{"compound": "monolayer ZrSe2 on Au(110)", "method": "r2SCAN+rVV10", "unrelaxed work of separation [J/m²]": 0.778, "spacing [Å]": 2.449, "work function of the contact [eV]": 5.026}
{"compound": "1L Bi2Te3/CuZn (110)", "method": "r2SCAN+rVV10", "unrelaxed work of separation [J/m²]": 0.785, "spacing [Å]": 2.495, "work function of the contact [eV]": 4.830, "change of vacuum level on adding the sheet [eV]": -0.482}
{"compound": "monolayer MoSi2N4 on Nb(110)", "method": "r2SCAN+rVV10", "unrelaxed work of separation [J/m²]": 0.483, "spacing [Å]": 3.03, "work function of the contact [eV]": 4.66, "change of vacuum level on adding the sheet [eV]": -1.07}
{"compound": "1L MoS2/CoSi2 (110)", "method": "r2SCAN+rVV10", "unrelaxed work of separation [J/m²]": 0.569, "spacing [Å]": 2.51, "work function of the contact [eV]": 5.01, "change of vacuum level on adding the sheet [eV]": -0.231}